{"formula": "BaZnSi", "sg": "P63/mmc", "case": "+2.4% biaxial strain in the (10-10) plane", "xc": "MACE-MPA-0 (machine-learned potential)", "strain energy [meV atom⁻¹]": 8.393, "average in-plane normal stress (+ tensile, − compressive) [GPa]": 1.959}
{"formula": "fluorite-type Ga₂Pt", "sg": "Fm3̄m", "case": "+2% [001] uniaxial strain, lateral dimensions fixed", "xc": "SevenNet-0 (machine-learned potential)", "strain energy [meV atom⁻¹]": 1.957, "uniaxial stress (tension positive) [GPa]": 1.837}
{"formula": "D022 TaAl3", "sg": "I4/mmm", "case": "+2% biaxial strain in the (001) plane, other dimensions held", "xc": "MACE-MPA-0 (machine-learned potential)", "strain energy [meV atom⁻¹]": 14.56, "average in-plane normal stress (+ tensile, − compressive) [GPa]": 7.260}
{"formula": "ordered In₀.₅Ga₀.₅Te", "sg": "I4/mcm", "case": "ε_[100] = -1%, uniaxial", "xc": "MACE-MPA-0 (machine-learned potential)", "strain energy [meV atom⁻¹]": 0.235, "uniaxial stress (tension positive) [GPa]": -0.241}